TlGe2VBr8 in P-3 was studied in HSE, where its sizes of the largest moments within atomic spheres (V) equals 1.83 μB.